First-principles data

At the r²SCAN level, Rh5In4Sn [P4/mmm] shows a Rh 4d projected DOS at the Fermi level (states/eV per Rh atom) of 0.51, an In 5s projected DOS at the Fermi level (states/eV per In atom) of 0.029, an In 5p projected DOS at the Fermi level (states/eV per In atom) of 0.16, a Sn 5s projected DOS at the Fermi level (states/eV per Sn atom) of 0.10 and a Sn 5p projected DOS at the Fermi level (states/eV per Sn atom) of 0.29.
At the r²SCAN level, ScGe [Cmcm, #63] shows a Sc 3d projected DOS at the Fermi level (states/eV per Sc atom) of 0.71, a Ge 4s projected DOS at the Fermi level (states/eV per Ge atom) of 0.005 and a Ge 4p projected DOS at the Fermi level (states/eV per Ge atom) of 0.19.
At the r²SCAN level, TaNb6Mo2 [C2/m, #12] shows a Ta 5d projected DOS at the Fermi level (states/eV per Ta atom) of 0.81, a Nb 4d projected DOS at the Fermi level (states/eV per Nb atom) of 0.96 and a Mo 4d projected DOS at the Fermi level (states/eV per Mo atom) of 0.65.
At the r²SCAN level, Sc3Zr2S8 [C2/m, #12] shows a Sc 3d projected DOS at the Fermi level (states/eV per Sc atom) of 0.30, a Zr 4d projected DOS at the Fermi level (states/eV per Zr atom) of 0.73 and a S 3p projected DOS at the Fermi level (states/eV per S atom) of 0.042.